DFT results

Compound	Space group	Theory	Bandgap temperature coefficient dE_g/dT at room temperature [meV/K]	Zero-point renormalisation (ZPR) of E<sub>g</sub> [meV]	E<sub>g</sub>(300 K) − E<sub>g</sub>(static lattice) [meV]	Temperature-induced bandgap shift from 0 K to 300 K [meV]	⟨ε<sub>∞</sub>⟩
Y3InO6	R-3	DFT (r2SCAN)	-0.71	-494	-604	-110	3.80